DFT results

Within r²SCAN, Mg2Rh5InSi2 (P4/mbm) is found to have a states at the Fermi level per eV per atom of its element (Rh 4d) of 0.35, a states at the Fermi level per eV per atom of its element (In 5s) of 0.024, a states at the Fermi level per eV per atom of its element (In 5p) of 0.31 and a states at the Fermi level per eV per atom of its element (Si 3p) of 0.17.

Within r²SCAN, monoclinic hafnium(IV) nitride (Hf<sub>3</sub>N<sub>4</sub>) (#12) is found to have a formation energy of -1.99 eV/atom.